K3LiSi4 (001) (Pnma), 2 K termination above KSi, from the bulk band edges | DFT-r2SCAN | surface ionization energy: 2.51 eV
PmCu2BS4 (10-14) (P3121) | DFT-r2SCAN (remark: 4f levels left out) | surface ionization energy: 5.28 eV
Cs(C2HO4)(C2H2O4)·2H2O (100) (P-1), CsH (out of CsH2) termination above O, from the bulk band edges | r2SCAN+rVV10 | surface ionization energy: 6.45 eV
NbBO4 (101) (I41/amd) | DFT-r2SCAN | surface ionization energy: 7.45 eV
SrZrSi2O7 (010) (P21/c), SrZr termination above O, from the bulk band edges | DFT-r2SCAN | surface ionization energy: 5.45 eV
NaCuO2 (Cmcm), (010) surface | r2SCAN+U | surface ionization energy: 4.28 eV
KBr3 (001) (P-1), 14.0 Å slab | DFT-PBEsol | surface ionization energy: 6.11 eV
Sb3AsTe6 (10-1) (P21/m), Te termination above Sb, Te and Sb, from the bulk band edges | DFT-HSE06 | surface ionization energy: 4.72 eV
CsAuSe3 (100) (C2/c), 9.1 Å slab | DFT-r2SCAN | surface ionization energy: 4.87 eV
gamma-MnP4 (110), half a layer of P termination above P and MnP, from the bulk band edges | DFT-HSE06 | surface ionization energy: 5.48 eV
CrSiF6 (P-1), (010) surface, ending in F over 2 F, from the bulk band edges | r2SCAN+U | surface ionization energy: 6.27 eV
MgSeO3 (100) (Pnma), 5.9 Å slab | DFT-r2SCAN | surface ionization energy: 6.91 eV
CaTiF6 (111) (Fm-3m), half a layer of Ca termination above 3 F, from the bulk band edges | DFT-HSE06 | surface ionization energy: 11.78 eV
Ag2InAlSe4 (101) (I-4), Se termination above In, from the bulk band edges | DFT-HSE06 | surface ionization energy: 6.23 eV
SnHgS2 (11-20) (R-3m), 7.3 Å slab | DFT-r2SCAN | surface ionization energy: 5.76 eV
HgPtCl6 (C2/m), freestanding sheet, 2 layers thick | r2SCAN+D3(BJ) | surface ionization energy: 7.04 eV
CsCNSe (100) (Pnma), 8.1 Å slab | HSEsol | surface ionization energy: 5.96 eV
Rb6Cu3Mn2TaSe4S8 (001) (Fddd) | DFT-r2SCAN | surface ionization energy: 4.28 eV
MgZnZrO4 (101) (Imma), half a layer of Mg termination above Zn, from the bulk band edges | DFT-HSE06 | surface ionization energy: 5.80 eV
cubic K2MnF6 (111), K termination above 3 F, from the bulk band edges | r2SCAN+U | surface ionization energy: 8.31 eV
WO3 (001) (P21/c), O termination above WO2, from the bulk band edges | DFT-HSE06 | surface ionization energy: 9.06 eV
HgBeSe2 (101) (I-42d), half a layer of Se termination above Hg, from the bulk band edges | DFT-r2SCAN | surface ionization energy: 6.10 eV
AgInSe2 (R3m), (11-20) surface, 4.3 Å film | DFT-HSE06 (remark: doubtful: this k-mesh is coarse for a metal) | surface ionization energy: 6.45 eV
ZrSe2S (001) (P21/m) | r2SCAN+rVV10 | surface ionization energy: 5.90 eV
tetragonal perovskite PbTiO3 (110), half a layer of O termination above PbTiO, from the bulk band edges | DFT-HSE06 | surface ionization energy: 6.42 eV [expt.: PbTiO3 (P4mm): surface ionisation energy 6.9 eV (valence band maximum relative to vacuum)]
NiGeO3 (0001) (R-3) | r2SCAN+U+rVV10 | surface ionization energy: 5.77 eV
Mg2Pb2Se3Te (P1), (010) surface, 4.2 Å film | DFT-PBEsol | surface ionization energy: 5.15 eV
Ba2Si3O8 (P21/c), (100) surface, ending in O over Ba, from the bulk band edges | DFT-HSE06 | surface ionization energy: 7.18 eV
Ba2Mn2As2O (C2/m), (001) surface | DFT-r2SCAN | surface ionization energy: 2.79 eV
Cs4Cl3Br (100) (I4/mmm), 7.0 Å slab | PBEsol+D3 | surface ionization energy: 5.55 eV
NaBeAs (10-10) (P63/mmc), half a layer of Na termination above BeAs, from the bulk band edges | DFT-HSE06 | surface ionization energy: 2.99 eV
Ba5V5O14 (10-10) (P-3m1), Ba2VO (out of Ba2VO2) termination above O, from the bulk band edges | DFT-r2SCAN | surface ionization energy: 2.14 eV